DFT results

Crystal & Symmetry & Case & Theory & Direction-averaged surface stress (tensile positive) [N/m] \\
\hline
Cu2Mg3Sr2 & C2/m, #12 & (010) face, outermost layer Cu2Mg3Sr2, subsurface Cu2Mg3Sr2 & r²SCAN & 0.6 \\
Ca5Sb2As2 & Cmce, #64 & (001) face, outermost layer 2 Ca, subsurface Sb & r2SCAN+rVV10 & 0.4 \\
Ru2ScSr6O12 & C2/m, #12 & (001) face, outermost layer O, subsurface 2 O & r²SCAN & 1.3 \\
Co3Ni4 & I4/mmm & (107) surface, ending in Co3Ni4 over Co3Ni4 & r²SCAN & 2.3 \\
In4Mg7Ba3 & C2/m, #12 & (010) face, outermost layer In4Mg7Ba3, subsurface In4Mg7Ba3 & r²SCAN & 0.7 \\
Nb7B4C4 & Immm, #71 & (001) face, outermost layer NbC, subsurface NbC and Nb & r²SCAN & 2.8 \\